DFT results

BaPtS2 in #63, conduction electrons by HSE06 + spin-orbit coupling => maximum PF/τ at 300 K with a Seebeck coefficient of at least 100 μV/K in magnitude 21 ×10¹⁰ W/(m K² s)
LaPtSbO6 in #149 by r2SCAN shifted to the HSE06 gap => static index of refraction (electronic only) 2.06, electronic part of the relative permittivity (εel) 4.26, RI at 589 nm 2.11, long-wavelength Δn 0.092, birefringence at 589 nm 0.103, constringence 30
Ti2Ge5C7 in #160, (0001) plane strained biaxially by +2.4%, remaining dimensions unchanged by DFT (PBEsol) => min. optical phonon freq. at Γ (imag. as negative) 57.00 cm^-1, direction-averaged optical dielectric constant 11.28, long-wavelength index of refraction (isotropic average) 3.359
Sr4SbI5 in #12 by r2SCAN+rVV10 => Pugh's ratio B/G 1.73, speed of sound (longitudinal) 2.72 km/s, shear wave velocity 1.55 km/s, Debye-averaged speed of sound 1.72 km/s, Debye temperature 146 K, minimal lattice thermal conductivity (k_min) 0.26 W m⁻¹ K⁻¹
Cs2LiRhCl6 in #164 by vdW-DF3-opt2 => min. optical phonon freq. at Γ (imag. as negative) 46.44 cm^-1
Zn4FeSe5 in #8 by DFT (r2SCAN) => mean-field critical temperature 258 K, Weiss constant θ -264 K
AlBN2 in P3m1, -0.75% biaxial strain in the (0001) plane by DFT (PBEsol) => static dielectric constant 10.0
Fe3Co in #71, biaxial ε∥ = +3%, (010) plane by DFT (PBEsol) => DOS within ~0.2 eV of EF 0.507 states/eV per atom, average Fermi velocity 4.498 10⁵ m/s, spin polarization near the Fermi level -19.17 %, largest local magnetic moment (spin contribution) 2.682 μB, E_strain 22.50 meV/atom, mean in-plane stress σ∥ (positive = tensile) 10.21 GPa